Calculated properties

| Formula | Symmetry | Method | Remark | Result |
|---|---|---|---|---|
| Al8As3PBi4 | #160 | GGA-PBE | - | unit cell volume (hexagonal axes, 48 atoms) 1329 Å³ |
| CuAlSiO4 | I-4 | SevenNet-0+D3(BJ) (machine-learned potential) | - | volume of the conventional unit cell (Z = 2) 168.0 Å³; volume per atom 12.00 Å³ |
| CoSr2PO6 | #225 | r²SCAN | - | unit-cell volume 429.1 Å³; number of formula units Z 4 |
| PbF2 | #129 | HSE | - | volume of the unit cell 95.55 Å³; number of formula units Z 2 |
| α-Bi2SeO5 | - | rVV10 | - | unit cell volume 1051 Å³; number of formula units Z 8 |
| Al3Ta4 | #191 | r²SCAN | - | volume of the unit cell (Z = 1) 115.6 Å³ |
| IrYGe | #62 | r²SCAN | - | cell volume (Z = 4) 224.0 Å³ |
| Sr4AsSe2I | #10 | HSE | - | unit cell volume 264.3 Å³; number of formula units Z 1; volume per atom 33.04 Å³ |
| Hg6S4SeTe | #156 | PET-OMat-S (machine-learned potential) | - | conventional cell volume (Z = 1) 350.2 Å³ |
| ZrLa4N5 | #87 | r2SCAN-L | - | volume of the unit cell (Z = 2) 338.3 Å³ |
| BiGa3Te6 | R3m | rVV10 | - | unit cell volume (hexagonal axes, Z = 3) 900.6 Å³ |
| ZnPdLu2O6 | #148 | HSE | - | unit cell volume (hexagonal axes, 30 atoms) 352.1 Å³ |
| Th2SrH6 | #129 | r²SCAN | - | cell volume 253.4 Å³; number of atoms in the cell 18 |
| cubic perovskite NdAlO3 | Pm-3m | GGA-PBE | - | cell volume 53.22 Å³; number of formula units Z 1 |
| Ni2SrGe | #59 | GGA-PBEsol | - | volume of the conventional unit cell 149.6 Å³; number of formula units Z 2; volume per atom 18.70 Å³ |
| NpLi5O6 | #12 | r2SCAN+rVV10 | - | conventional cell volume 223.9 Å³; number of formula units Z 2; volume per atom 9.330 Å³ |
| Al5Cu4Ni | #123 | GGA-PBEsol | - | unit cell volume 126.3 Å³; number of formula units Z 1 |
| In3Co4Ge | #47 | r²SCAN | - | volume of the conventional unit cell (8 atoms) 114.3 Å³ |
| Sn2ZnSb2 | #166 | r2SCAN+rVV10 | - | unit cell volume (hexagonal axes, 30 atoms) 960.3 Å³ |
| PbNiAg2O4 | #10 | GGA-PBEsol | not the ground state | unit cell volume (Z = 1) 110.4 Å³ |
| ZrNb5C5 | C2/m | r²SCAN | - | volume of the unit cell (Z = 2) 273.9 Å³ |
| SrGaAlSe4 | P4/nbm | GGA-PBEsol | - | unit-cell volume 363.5 Å³; number of atoms in the cell 14; volume per atom 25.96 Å³ |
| Pt4Ag | R-3m | EAM (force field) | - | volume of the unit cell (hexagonal axes) 228.4 Å³; number of atoms in the cell 15 |
| GaYH | #63 | r²SCAN | - | unit-cell volume 190.1 Å³; number of formula units Z 4; volume per atom 15.84 Å³ |